TaRhCo2 (P4/mmm) was studied in DFT-r2SCAN, where its bulk modulus equals 274 GPa. Within DFT-PBEsol, BeZn₂Cu₃ (P3̄m1) is found to have a bulk modulus of 143 GPa. K₂TaO₃(OH) (Cm) was studied in DFT-r2SCAN, where its bulk modulus equals 68 GPa. Within DFT-r2SCAN, antiperovskite La₃AlN (on the lattice of La3InN) is found to have a bulk modulus of 63 GPa. Within DFT-PBEsol, GaAl₂PSb₂ (Cm) is found to have a bulk modulus of 62 GPa. TiNbIn₂ (P4/mmm) was studied in DFT-r2SCAN, where its bulk modulus equals 121 GPa. Within DFT-r2SCAN, TaFeGe (Pnma) is found to have a bulk modulus of 185 GPa. TiTaW₂ (P4/mmm) was studied in DFT-PBE, where its bulk modulus equals 218 GPa. Within DFT-PBEsol, BeAl2Rh3 (P-3m1) is found to have a bulk modulus of 216 GPa. Within r2SCAN+rVV10, Rb₂SnO₃ (Cmcm) is found to have a bulk modulus of 54 GPa. Zr₂RuC (P6₃/mmc) was studied in PET-MAD-S 1.6 (machine-learned potential), where its bulk modulus equals 175 GPa. ZrWAlC (P63mc) was studied in DFT-PBEsol, where its bulk modulus equals 175 GPa.